NiRb2Te2 (Immm) | PET-MAD-S 1.6 (machine-learned potential) | cell volume: 335.4 Å³ | number of formula units Z: 2
MoTaW2 (F-43m) | r2SCAN+SOC | unit cell volume: 259.9 Å³ | number of formula units Z: 4 | volume per atom: 16.24 Å³
IrNa2O4 (C2/m) | MACE-MPA-0 (machine-learned potential) | unit-cell volume (14 atoms): 178.0 Å³
Ge4MgTe12Zn3 (Pm) | DFT-PBEsol | conventional cell volume: 560.9 Å³ | number of formula units Z: 1
Al6N2P2SbAs (P1) | DFT-HSE06 | conventional cell volume: 213.8 Å³ | number of atoms in the cell: 12
Ga3N2P (P3m1) | RPBE | unit cell volume: 90.88 Å³ | number of atoms in the cell: 6
GeO8Sn3 (C2/m) | DFT (LDA) | cell volume V: 267.8 Å³ | number of formula units Z: 2
Cu5FeSc6 (Immm) | DFT-r2SCAN | cell volume (Z = 2): 402.7 Å³